Simulation summary

| compound | symmetry | theory | result |
|---|---|---|---|
| titanium silicide (Ti2Si) | I4/mcm | DFT (r2SCAN) | cell volume V 185.0 Å³; number of formula units Z 4 |
| magnesium cadmium zinc telluride (Mg11Cd4ZnTe16) | I-42m | HSEsol | cell volume V 2115 Å³; number of formula units Z 2 |
| potassium copper oxide (KCu3O4) | P4/mmm | r2SCAN+rVV10 | cell volume V 110.5 Å³; number of formula units Z 1 |
| calcium zinc antimonide (CaZnSb2) | P4/nmm | r2SCAN+rVV10 | cell volume V 202.4 Å³; number of atoms in the cell 8 |
| intermetallic Ni3Pd | P-3m1 | DFT (PBEsol) | cell volume V (16 atoms) 186.4 Å³ |
| tantalum silicide (Ta4Si3) | I4/mmm | DFT (PBEsol) | cell volume V 219.7 Å³; number of atoms in the cell 14; volume per atom 15.69 Å³ |
| K2NaAu3Sb2 | R-3m | DFT (PBE) | cell volume V (hexagonal axes, Z = 3) 728.8 Å³; volume per atom 30.37 Å³ |
| CsHTe | P2_1/m | PET-OMat-S (machine-learned potential) | cell volume V (Z = 2) 252.1 Å³ |